{"compound": "LiFeAl₃As₄", "space_group": "R3m, rhombohedral", "method": "DFT-r2SCAN", "shear modulus μ [GPa]": 33, "elastic modulus [GPa]": 85}
{"compound": "Li3VO4", "space_group": "I-42m", "method": "r2SCAN+rVV10", "shear modulus μ [GPa]": 39, "elastic modulus [GPa]": 100}
{"compound": "YHSe", "space_group": "P6₃/mmc, hexagonal", "method": "DFT-r2SCAN", "shear modulus μ [GPa]": 67, "elastic modulus [GPa]": 160}
{"compound": "LaPt4In6", "space_group": "I-42m", "method": "DFT-r2SCAN", "shear modulus μ [GPa]": 53.8, "elastic modulus [GPa]": 138, "transverse contraction ratio": 0.28, "ρ [g cm⁻³]": 10.8, "bulk modulus −V(∂P/∂V) [GPa]": 107, "universal anisotropic index": 0.23}
{"compound": "SbO(AsO4)", "space_group": "P212121", "method": "r2SCAN+D4", "shear modulus μ [GPa]": 46, "elastic modulus [GPa]": 112}
{"compound": "Pt2S3", "space_group": "R-3m", "method": "r2SCAN+rVV10", "shear modulus μ [GPa]": 38.7, "elastic modulus [GPa]": 95.3, "transverse contraction ratio": 0.23, "ρ [g cm⁻³]": 8.97, "bulk modulus −V(∂P/∂V) [GPa]": 39.3, "universal anisotropic index": 3.5}
{"compound": "MgInAlF₆", "space_group": "P312, trigonal", "method": "DFT-r2SCAN", "shear modulus μ [GPa]": 16.4, "elastic modulus [GPa]": 43.8, "transverse contraction ratio": 0.34, "ρ [g cm⁻³]": 3.42, "bulk modulus −V(∂P/∂V) [GPa]": 41.8, "universal anisotropic index": 1.3}
{"compound": "Ag₆HfF₁₂", "space_group": "R-3, rhombohedral", "method": "DFT-r2SCAN", "shear modulus μ [GPa]": 9.8, "elastic modulus [GPa]": 27.9, "transverse contraction ratio": 0.42, "ρ [g cm⁻³]": 6.03, "bulk modulus −V(∂P/∂V) [GPa]": 59.6, "universal anisotropic index": 0.27}
{"compound": "Cs2NaAsO4", "space_group": "P21/m", "method": "DFT-r2SCAN", "shear modulus μ [GPa]": 16.8, "elastic modulus [GPa]": 43.6, "transverse contraction ratio": 0.30, "ρ [g cm⁻³]": 4.60, "bulk modulus −V(∂P/∂V) [GPa]": 36.3, "universal anisotropic index": 1.2}
{"compound": "NiInGa", "space_group": "F-43m, cubic", "method": "DFT-r2SCAN", "shear modulus μ [GPa]": 37.8, "elastic modulus [GPa]": 101, "transverse contraction ratio": 0.34, "ρ [g cm⁻³]": 7.81, "bulk modulus −V(∂P/∂V) [GPa]": 104, "universal anisotropic index": 0.03}
{"compound": "CsRbK₂OI₂", "space_group": "I4mm, tetragonal", "method": "r2SCAN+rVV10", "shear modulus μ [GPa]": 5.2, "elastic modulus [GPa]": 14.1, "transverse contraction ratio": 0.35, "ρ [g cm⁻³]": 3.58, "bulk modulus −V(∂P/∂V) [GPa]": 15.7, "universal anisotropic index": 13}
{"compound": "La₄Rh₃Ge", "space_group": "Pmm2, orthorhombic", "method": "DFT-r2SCAN", "shear modulus μ [GPa]": 14.1, "elastic modulus [GPa]": 39.7, "transverse contraction ratio": 0.41, "ρ [g cm⁻³]": 7.93, "bulk modulus −V(∂P/∂V) [GPa]": 73.4, "universal anisotropic index": 3.8}
{"compound": "ZnGeAsP", "space_group": "Cc, monoclinic", "method": "DFT-r2SCAN", "shear modulus μ [GPa]": 49, "elastic modulus [GPa]": 122}
{"compound": "Mo₃Ga₃Ge₂As", "space_group": "C2, monoclinic", "method": "r2SCAN+rVV10", "shear modulus μ [GPa]": 125, "elastic modulus [GPa]": 304}
{"compound": "Cu₂Mn₃O₈", "space_group": "C2/m, monoclinic", "method": "r2SCAN+U", "shear modulus μ [GPa]": 74.3, "elastic modulus [GPa]": 193, "transverse contraction ratio": 0.30, "ρ [g cm⁻³]": 5.33, "bulk modulus −V(∂P/∂V) [GPa]": 154, "universal anisotropic index": 0.97, "experiment": "density 5.23 g/cm³ (monoclinic, single crystal, directly measured density, not X-ray)"}
{"compound": "Sc₂Mg₃Ni₂", "space_group": "Cmmm, orthorhombic", "method": "DFT-r2SCAN", "shear modulus μ [GPa]": 27, "elastic modulus [GPa]": 71}
{"compound": "Ni₆O₇", "space_group": "P-1, triclinic", "method": "r2SCAN+U", "shear modulus μ [GPa]": 92.6, "elastic modulus [GPa]": 237, "transverse contraction ratio": 0.28, "ρ [g cm⁻³]": 6.22, "bulk modulus −V(∂P/∂V) [GPa]": 175, "universal anisotropic index": 0.11}
{"compound": "C7H7NO3", "space_group": "P-1", "method": "r2SCAN+rVV10", "shear modulus μ [GPa]": 7.7, "elastic modulus [GPa]": 20.2, "transverse contraction ratio": 0.31, "ρ [g cm⁻³]": 1.62, "bulk modulus −V(∂P/∂V) [GPa]": 15.1, "universal anisotropic index": 6.2}
{"compound": "Ba₄Al₄SnSi₃", "space_group": "P-6m2, hexagonal", "method": "r2SCAN+rVV10", "shear modulus μ [GPa]": 38, "elastic modulus [GPa]": 92}
{"compound": "VMnCoSi", "space_group": "F-43m, cubic", "method": "DFT-r2SCAN", "shear modulus μ [GPa]": 124, "elastic modulus [GPa]": 314, "transverse contraction ratio": 0.27, "ρ [g cm⁻³]": 7.21, "bulk modulus −V(∂P/∂V) [GPa]": 227, "universal anisotropic index": 0.45}
{"compound": "YScTeO6", "space_group": "P-31c", "method": "DFT-r2SCAN", "shear modulus μ [GPa]": 73.9, "elastic modulus [GPa]": 190, "transverse contraction ratio": 0.29, "ρ [g cm⁻³]": 5.11, "bulk modulus −V(∂P/∂V) [GPa]": 144, "universal anisotropic index": 0.46}
{"compound": "Ca5Sn3H", "space_group": "I4/mcm", "method": "DFT-r2SCAN", "shear modulus μ [GPa]": 26, "elastic modulus [GPa]": 63}
{"compound": "Ti4VGe3", "space_group": "P-31m", "method": "DFT-r2SCAN", "shear modulus μ [GPa]": 86, "elastic modulus [GPa]": 215}
{"compound": "CsHgAsSe₃", "space_group": "P2₁/c, monoclinic", "method": "r2SCAN+rVV10", "shear modulus μ [GPa]": 6.6, "elastic modulus [GPa]": 17.4, "transverse contraction ratio": 0.32, "ρ [g cm⁻³]": 5.60, "bulk modulus −V(∂P/∂V) [GPa]": 16.0, "universal anisotropic index": 5.3}
{"compound": "LaTiNi₂Ge₂", "space_group": "P-3m1, trigonal", "method": "DFT-r2SCAN", "shear modulus μ [GPa]": 62.7, "elastic modulus [GPa]": 160, "transverse contraction ratio": 0.28, "ρ [g cm⁻³]": 7.18, "bulk modulus −V(∂P/∂V) [GPa]": 119, "universal anisotropic index": 0.55}
{"compound": "SrB12H12", "space_group": "P31c", "method": "DFT-r2SCAN", "shear modulus μ [GPa]": 12.2, "elastic modulus [GPa]": 30.8, "transverse contraction ratio": 0.26, "ρ [g cm⁻³]": 1.55, "bulk modulus −V(∂P/∂V) [GPa]": 21.7, "universal anisotropic index": 0.17}
{"compound": "Ba₂MoO₅", "space_group": "I4cm, tetragonal", "method": "DFT-r2SCAN", "shear modulus μ [GPa]": 23, "elastic modulus [GPa]": 60}
{"compound": "CsNaLu₂Te₄", "space_group": "R-3m, rhombohedral", "method": "r2SCAN+rVV10", "shear modulus μ [GPa]": 21, "elastic modulus [GPa]": 53}
{"compound": "RbSO2F", "space_group": "P21/m", "method": "DFT-r2SCAN", "shear modulus μ [GPa]": 9.1, "elastic modulus [GPa]": 23.3, "transverse contraction ratio": 0.28, "ρ [g cm⁻³]": 2.92, "bulk modulus −V(∂P/∂V) [GPa]": 17.1, "universal anisotropic index": 1.1}
{"compound": "K₂Mn₂O₃", "space_group": "P2₁/c, monoclinic", "method": "r2SCAN+U", "shear modulus μ [GPa]": 25, "elastic modulus [GPa]": 66}
{"compound": "NiPd₄O₅", "space_group": "P4₂/m, tetragonal", "method": "r2SCAN+U", "shear modulus μ [GPa]": 43, "elastic modulus [GPa]": 118}
{"compound": "Ba₆SrIr", "space_group": "C2/c, monoclinic", "method": "DFT-r2SCAN", "shear modulus μ [GPa]": 5.8, "elastic modulus [GPa]": 14.4, "transverse contraction ratio": 0.24, "ρ [g cm⁻³]": 3.96, "bulk modulus −V(∂P/∂V) [GPa]": 9.3, "universal anisotropic index": 0.53}